{"compound": "rhombohedral Zn2IrMg4", "space_group": "R-3m", "method": "r2SCAN", "shear modulus [GPa]": 41.9, "Young modulus [GPa]": 104, "Poisson's ratio": 0.24, "crystallographic density Dx [g/cm3]": 5.59, "B [GPa]": 67.4, "A^U": 0.71}
{"compound": "orthorhombic In3GeO6", "space_group": "Cmc21", "method": "r2SCAN", "shear modulus [GPa]": 45.6, "Young modulus [GPa]": 124, "Poisson's ratio": 0.36, "crystallographic density Dx [g/cm3]": 6.58, "B [GPa]": 143, "A^U": 0.41}
{"compound": "CsCl-type RhGd", "method": "r2SCAN", "shear modulus [GPa]": 32.8, "Young modulus [GPa]": 89.5, "Poisson's ratio": 0.36, "crystallographic density Dx [g/cm3]": 10.5, "B [GPa]": 109, "A^U": 0.02}
{"compound": "triclinic KTe2F9", "space_group": "P-1", "method": "r2SCAN+rVV10", "shear modulus [GPa]": 11.6, "Young modulus [GPa]": 30.2, "Poisson's ratio": 0.30, "crystallographic density Dx [g/cm3]": 4.21, "B [GPa]": 23.9, "A^U": 0.78}
{"compound": "rhombohedral Hf4RbN5", "space_group": "R3m", "method": "r2SCAN", "shear modulus [GPa]": 107, "Young modulus [GPa]": 267}
{"compound": "CsKVS3", "space_group": "C2/m", "method": "r2SCAN+rVV10", "shear modulus [GPa]": 9.4, "Young modulus [GPa]": 24.7, "Poisson's ratio": 0.31, "crystallographic density Dx [g/cm3]": 2.97, "B [GPa]": 21.8, "A^U": 3.3}
{"compound": "tetragonal Ga4Ag8La", "space_group": "I4/mcm", "method": "PBEsol", "shear modulus [GPa]": 12, "Young modulus [GPa]": 36}